When NaBF4 (I-42m, No. 121) is calculated with r2SCAN meta-GGA, the conventional cell volume (12 atoms) is 138.0 Å³. We ran SevenNet-l3i5+D3(BJ) (machine-learned potential) on Y4N2STeSe (P1, No. 1) and found that its conventional cell volume is 197.0 Å³ and its number of atoms in the cell is 9.